First-principles data

| formula | symmetry | method | energy above hull [meV/atom] | cohesive energy [eV/atom] | states at Fermi level [per eV per atom] | unenhanced Sommerfeld coefficient [mJ/(mol K²)] | density [g/cm³] | formation energy with spin-orbit coupling [eV/atom] |
|---|---|---|---|---|---|---|---|---|
| AuCa$_{6}$N$_{3}$ | P2$_{1}$/m | r2SCAN meta-GGA | 94 | 3.85 | 0.32 | 7.4 | 3.84 | -0.821 |